According to r2SCAN meta-GGA, EuAg₅In (Pnma) has a Eu 5d PDOS at E_F (states/eV/Eu atom) of 0.53, a Eu 4f PDOS at E_F (states/eV/Eu atom) of 0.52, an Ag 4d PDOS at E_F (states/eV/Ag atom) of 0.045, an In 5s PDOS at E_F (states/eV/In atom) of 0.059 and an In 5p PDOS at E_F (states/eV/In atom) of 0.84. At the r2SCAN meta-GGA level, Zr2Co21B6 (Fm-3m) shows a Zr 4d PDOS at E_F (states/eV/Zr atom) of 0.31, a Co 3d PDOS at E_F (states/eV/Co atom) of 1.16 and a B 2p PDOS at E_F (states/eV/B atom) of 0.18. At the r2SCAN meta-GGA level, SrRh₃BAs (Cmcm) shows a Sr 4d PDOS at E_F (states/eV/Sr atom) of 0.16, a Rh 4d PDOS at E_F (states/eV/Rh atom) of 0.35, a B 2p PDOS at E_F (states/eV/B atom) of 0.18, an As 4s PDOS at E_F (states/eV/As atom) of 0.012 and an As 4p PDOS at E_F (states/eV/As atom) of 0.35. According to r2SCAN meta-GGA, Ta2Rh3 (Fdd2) has a Ta 5d PDOS at E_F (states/eV/Ta atom) of 0.79 and a Rh 4d PDOS at E_F (states/eV/Rh atom) of 0.43. According to r2SCAN meta-GGA, Au₆InGe₂ (C2/m) has an Au 5d PDOS at E_F (states/eV/Au atom) of 0.082, an In 5s PDOS at E_F (states/eV/In atom) of 0.087, an In 5p PDOS at E_F (states/eV/In atom) of 0.47, a Ge 4s PDOS at E_F (states/eV/Ge atom) of 0.075 and a Ge 4p PDOS at E_F (states/eV/Ge atom) of 0.39. According to r2SCAN meta-GGA, BaAgAl (P2₁/c) has a Ba 5d PDOS at E_F (states/eV/Ba atom) of 0.39, an Ag 4d PDOS at E_F (states/eV/Ag atom) of 0.035 and an Al 3p PDOS at E_F (states/eV/Al atom) of 0.51. According to r2SCAN meta-GGA, CrRhPt (C2/m) has a Cr 3d PDOS at E_F (states/eV/Cr atom) of 0.58, a Rh 4d PDOS at E_F (states/eV/Rh atom) of 0.73 and a Pt 5d PDOS at E_F (states/eV/Pt atom) of 0.39. According to r2SCAN+rVV10, Y8Ge3Te4S (R-3m) has an Y 4d PDOS at E_F (states/eV/Y atom) of 0.44, a Ge 4s PDOS at E_F (states/eV/Ge atom) of 0.002, a Ge 4p PDOS at E_F (states/eV/Ge atom) of 0.082, a Te 5s PDOS at E_F (states/eV/Te atom) of 0.002, a Te 5p PDOS at E_F (states/eV/Te atom) of 0.062 and a S 3p PDOS at E_F (states/eV/S atom) of 0.034.